1. Ca2PtO4 [Cmmm, no. 65]: r2SCAN unit cell volume 203.5 Å³, number of formula units Z 2
2. Y2ScInN4 [Cmmm, no. 65]: r2SCAN volume of the unit cell 214.8 Å³, number of formula units Z 2
3. Ag3Zn3Ga2 [Pmm2, no. 25]: PBE conventional cell volume 133.9 Å³, number of formula units Z 1
4. CdSnO2 [I-42d, no. 122]: HSE06 unit cell volume 284.4 Å³, number of atoms in the cell 16
5. AuInHfF6 [Cmme, no. 67]: r2SCAN volume of the unit cell (Z = 4) 600.1 Å³
6. In4Sn [C2/m, no. 12]: PET-OMat-S (machine-learned potential) conventional cell volume (10 atoms) 276.8 Å³
7. TaNbP2 [P3m1, no. 156]: PBEsol cell volume V 75.22 Å³, number of atoms in the cell 4, volume per atom 18.80 Å³
8. TaNO [C2/m]: PBEsol unit-cell volume (Z = 8) 321.5 Å³
9. K3TlPu2Se6 [C2/m]: r²SCAN+rVV10 conventional cell volume (24 atoms) 728.4 Å³
10. BeZnGe2N4 [I-42m]: r2SCAN volume of the conventional unit cell (16 atoms) 163.1 Å³
11. CuNiTi2F11 [C2/m]: PBE+U conventional cell volume (Z = 2) 380.4 Å³
12. CrMo2BO6 [Pnma, no. 62]: r²SCAN+U unit cell volume 414.4 Å³, number of atoms in the cell 40, volume per atom 10.36 Å³
13. BaIrGeO6 [P312, no. 149]: MACE-MPA-0 (machine-learned potential) (remark: not the ground state) conventional cell volume 137.4 Å³, number of formula units Z 1
14. Y4HfZrN6 [C2/m, no. 12]: HSE06 volume of the unit cell 321.1 Å³, number of atoms in the cell 24
15. simple cubic Po: WC cell volume 36.48 Å³, number of atoms in the cell 1, volume per atom 36.48 Å³
16. TaAsCl [R3m, no. 160]: PBE+D3(BJ) unit cell volume (hexagonal axes) 173.7 Å³, number of formula units Z 3, volume per atom 19.30 Å³
17. Ta3W5 [P4/mmm, no. 123]: EAM (force field) volume of the unit cell 132.2 Å³, number of formula units Z 1
18. zircon-type ErPO4: HSE06 volume of the conventional unit cell (Z = 4) 280.1 Å³
19. KCaNi2H6 [Fm-3m, no. 225]: r2SCAN conventional cell volume (40 atoms) 358.0 Å³, volume per atom 8.950 Å³
20. Mn3Pd9In3Al [Pm-3m, no. 221]: r2SCAN conventional cell volume (Z = 1) 251.8 Å³
21. SbSeO [I4/mmm, no. 139]: r2SCAN unit cell volume (Z = 4) 230.7 Å³
22. Li2(UO2)3(P2O7)2 [P-1]: r2SCAN cell volume V (29 atoms) 412.7 Å³
23. CaSi7N10 [Pc, no. 7]: HSE06 unit-cell volume (36 atoms) 425.5 Å³, volume per atom 11.82 Å³
24. KCo2Sb2 [I4/mmm, no. 139]: r²SCAN+rVV10 volume of the conventional unit cell 234.3 Å³, number of formula units Z 2